{"compound": "Na3MgN", "space_group": "P4/nmm", "method": "r2SCAN", "magnetic moment [μB/formula unit]": 0.00}
{"compound": "AgSb2O6", "space_group": "C2/c", "method": "r2SCAN", "magnetic moment [μB/formula unit]": 0.00}
{"compound": "Si9O17Te", "space_group": "No. 4", "method": "r2SCAN", "magnetic moment [μB/formula unit]": 0.00}
{"compound": "LiGaSi2O6 clinopyroxene", "space_group": "No. 15", "method": "r2SCAN", "magnetic moment [μB/formula unit]": 0.00}
{"compound": "NiAl2GeO6", "space_group": "No. 33", "method": "r²SCAN+U", "magnetic moment [μB/formula unit]": 0.00}
{"compound": "NaLu2AuTe4", "space_group": "No. 160", "method": "r2SCAN", "magnetic moment [μB/formula unit]": 0.00}
{"compound": "Ru2Ir3B3", "space_group": "P-6m2", "method": "r2SCAN", "magnetic moment [μB/formula unit]": 0.91}
{"compound": "CdTe", "space_group": "Pbca", "method": "r²SCAN+rVV10", "magnetic moment [μB/formula unit]": 0.00}
{"compound": "VFeCoAu", "space_group": "No. 47", "method": "r2SCAN", "remark": "doubtful; another spin order may be lower", "magnetic moment [μB/formula unit]": 1.61}
{"compound": "CdZn7Ta8O28", "space_group": "C2", "method": "r²SCANh", "magnetic moment [μB/formula unit]": 0.00}
{"compound": "BaCdTe2", "space_group": "I-42d", "method": "r2SCAN", "magnetic moment [μB/formula unit]": 0.00}
{"compound": "Li2BaAu", "space_group": "No. 160", "method": "r²SCAN+rVV10", "magnetic moment [μB/formula unit]": 0.00}